First-principles data

Cd₄MnTe₄Se (I4̄) was studied in HSE06, where its theoretical E_gap equals 1.85 eV.
Ruddlesden-Popper Ba2ZrO4 (I4/mmm) (at 9 GPa) was studied in r²SCAN+D3(BJ), where its theoretical E_gap equals 3.65 eV.
A random substitutional alloy of GdGa₀.₁₂₅Sc₀.₈₇₅O₃ (Pnma) was studied in HSE06, where its theoretical E_gap equals 6.24 eV.
Within rev-vdW-DF2, MoPd₅Si₄ (P4/mmm) is found to have a theoretical E_gap of 0.00 eV.
ordered In₀.₇₅Al₀.₂₅P₀.₇₅As₀.₂₅ (Amm2) was studied in GW (G0W0@HSE06), where its theoretical E_gap equals 1.69 eV.
langbeinite-type Cs₂Ca₂Be₃F₁₂ was studied in DD-RSH-CAM with spin-orbit coupling, where its theoretical E_gap equals 13.98 eV.
Sr₁₁P₆O₂ (C2) was studied in HSE06, where its theoretical E_gap equals 1.75 eV.
Within HSE06+D3, IrSF (P3m1) is found to have a theoretical E_gap of 2.48 eV.
Within HSE06, Ca₃EuTi₄O₁₂ (Pm) is found to have a theoretical E_gap of 0.44 eV.
CoAlIrO₆ (P3̄1c) was studied in HSE06, where its theoretical E_gap equals 1.17 eV.
Within HSEsol, 1T-tantalum(IV) sulfide is found to have a theoretical E_gap of 0.00 eV.
Within HSE06, ZnSn₂O₅ (Cmcm) is found to have a theoretical E_gap of 2.74 eV.
Within r2SCAN, CaNb₄O₁₁ (P6₃22) is found to have a theoretical E_gap of 3.24 eV.
Within GW (G0W0@r²SCAN), WSi2N4 (R3m) (start: r²SCAN) is found to have a theoretical E_gap of 3.03 eV.
Experimentally, Tm2S3 (cubic) has a band gap of 2.43 eV. Within DD-r²SCANH, bixbyite-type thulium sesquisulfide (based on the r2SCAN crystal structure) (remark: 4f levels left out) is found to have a theoretical E_gap of 3.72 eV.
Within HSE06, the (010) surface of Ti3VC2N2 (Cm) (7.4 Å film) is found to have a theoretical E_gap of 0.00 eV.
Within DD-PBE0, NaLuPo2 (R-3m) (+0.8% uniaxial strain along [11-20]) is found to have a theoretical E_gap of 1.69 eV.
C7H8O3S (P212121) was studied in HSE06, where its theoretical E_gap equals 4.52 eV.
Ba₄OF₆ (P4₂/nmc) was studied in PBE0, where its theoretical E_gap equals 5.82 eV.
Within r2SCAN, Ag4InBi (F-43m) is found to have a theoretical E_gap of 0.00 eV.
Lu₂TiO₅ (Cmcm) was studied in HSE06, where its theoretical E_gap equals 4.80 eV.
Within r²SCAN+U, HfTaMoO₆ (P3̄1c) is found to have a theoretical E_gap of 2.95 eV.
Within HSE06, Ti₁₄Sn₄TaMoO₄₀ (P1̄) is found to have a theoretical E_gap of 1.06 eV.
Within r2SCAN, Y2Mn12As7 (P-6) is found to have a theoretical E_gap of 0.00 eV.
Within vdW-DF-cx, InB₃N₄ (Amm2) ((010) plane strained biaxially by +1.5%) is found to have a theoretical E_gap of 0.79 eV.
Within HSE06+D3(BJ), ZrSnTe4 (P2/m) is found to have a theoretical E_gap of 0.00 eV.
Within HSE06, TlSrF5 (C2/c) is found to have a theoretical E_gap of 4.94 eV.
Within rVV10, Hf2TiRu (P4/mmm) (-0.75% biaxial strain in the (001) plane) is found to have a theoretical E_gap of 0.00 eV.
HfPdCuSi₂ (I4̄m2) was studied in LDA, where its theoretical E_gap equals 0.00 eV.
Within HSE06, CuNi₄Se₈ (F4̄3m) is found to have a theoretical E_gap of 0.00 eV.
Within r²SCAN+rVV10, K₃CuAu₂Cl₉ (P3̄m1) is found to have a theoretical E_gap of 0.00 eV.
Within ωB97X, CuHg₂AlSe₄ (I4̄) is found to have a theoretical E_gap of 4.98 eV.